ScTiZr$_6$ in P$\bar{6}$m2, #187 / PET-OMat-S (machine-learned potential) / formation energy: 0.01 eV per atom
trigonal SnS$_2$(0001)/orthorhombic SrV$_2$O$_6$(001) heterostructure, lattice match 2 / r2SCAN+rVV10 with HSE06 band edges / hole barrier from SnS$_2$ into SrV$_2$O$_6$: 0.711 eV / electron barrier from SrV$_2$O$_6$ into SnS$_2$: -1.21 eV
BaGa$_4$O$_7$ in P6$_3$/m, #176, at 300 kelvin / DFT (r2SCAN) / a-axis lattice thermal conductivity of a single 100 nm grain: 3.7 W m⁻¹ K⁻¹ / b-axis lattice thermal conductivity of a single 100 nm grain: 3.7 W m⁻¹ K⁻¹ / κ$_L$ along c in a single 100 nm grain: 3.2 W m⁻¹ K⁻¹
Cl$_6$CsKPb in P312, #149 / r2SCAN + spin-orbit coupling / valence-band spin splitting: 16 meV / conduction band spin-splitting energy: 0.00 meV
Ir(111)/Nb$_2$O$_5$(111) (B-type pentoxide structure) / r2SCAN+rVV10 (remark: this method failed a lab check: a work of adhesion's change between two substrates) / W$_{sep}$: 1.29 J m-2 / work of adhesion (limited to the metal's work of cohesion): 1.29 J m-2 / wetting angle θ: 124 degrees
Cs$_2$O$_7$Rb$_2$V$_2$ in C2/m, #12 / hybrid DFT (HSE06) / computed min. direct gap: 5.24 eV / computed energy gap including spin-orbit interaction: 5.13 eV
Ga$_3$Ge$_2$RhZr$_3$ in P$\bar{6}$2m, #189 / DFT (r2SCAN) / unscreened Drude ħω_p: 2.87 eV / smallest principal value of unscreened ħω_p: 2.26 eV / lowest plasmon excitation energy: 16.85 eV / solar absorptance α$_s$ (opaque): 46 % / T$_{vis}$ of a 10 nm film: 23 % / width of the hyperbolic region: 0.00 eV
Br$_7$IPa$_3$ in P3m1, #156 / r2SCAN+rVV10 / computed electronic band gap of a single layer: 0.59 eV / computed minimum spin-conserving direct band gap of the monolayer: 0.73 eV / computed energy gap of an isolated layer including spin–orbit effects: 0.45 eV
CoNbRu$_2$ in Pmm2, #25 / SevenNet-l3i5 (machine-learned potential) / Hill-averaged shear modulus G$_H$: 38.11 GPa / E$_{Hill}$: 108.6 GPa / ν$_{VRH}$: 0.425 / longitudinal sound velocity v$_l$ (polycrystalline): 5.301 km/s / polycrystalline transverse sound velocity: 1.911 km/s / Θ$_D$ (elastic): 267.6 K
interface of CdSeTe (68.75% Te) with CdMgTe (43.75% Cd), pseudomorphic on Cd$_{0.4375}$Mg$_{0.5625}$Te(001) / HSE06 + spin-orbit coupling / electron barrier from CdSe$_{0.3125}$Te$_{0.6875}$ into Cd$_{0.4375}$Mg$_{0.5625}$Te: 0.827 eV / hole barrier from CdSe$_{0.3125}$Te$_{0.6875}$ into Cd$_{0.4375}$Mg$_{0.5625}$Te: 0.265 eV / computed E$_g$(CdSe$_{0.3125}$Te$_{0.6875}$): 1.086 eV / computed E$_g$(Cd$_{0.4375}$Mg$_{0.5625}$Te): 2.177 eV
F$_8$In$_2$Ti in C2/m, #12 / r2SCAN+U+rVV10 / absolute value of the nuclear quadrupole coupling constant of titanium: 31.5 MHz / maximum titanium nuclear quadrupole resonance (NQR) frequency: 6.75 MHz
(V$_{0.125}$Fe$_{0.875}$)$_2$O$_3$ in R$\bar{3}$c, #167, random substitutional alloy / r2SCAN+U / atomic volume: 10.1 Å³ per atom
Sr3Al4Ge2 in P-62m / DFT (r2SCAN) / reflectance at 450 nm: 55 % / reflectance at 550 nm: 58 % / reflectance at 633 nm: 57 % / reflectance at 650 nm: 56 %
BiO$_{12}$Pa$_3$Rb$_4$ in Im$\bar{3}$m, #229 / DFT (r2SCAN) / m*$_{DOS}$ (electrons): 0.65 m0 / CB effective density of states at 300 K: 1.3e+19 cm^-3 / energy difference between the first and second conduction bands: 1.83 eV / hole effective mass: 1.4 m0 / hole density-of-states effective mass: 14 m0 / effective DOS N$_v$ (T = 300 K): 1.4e+21 cm^-3
Cu3SbS4 in Pmn21, Si on Sb's site, in the growth that favours it most / r2SCAN with HSE06 band edges (remark: further charges may be stable) / formation energy in the -1 charge state with the Fermi level at the valence band maximum: 0.35 eV
P$_5$Rb in Pmc2$_1$, #26 / r2SCAN+rVV10 / E above hull: 0.0 meV/atom / cohesive energy: 3.40 eV per atom / mass density: 2.64 g/cc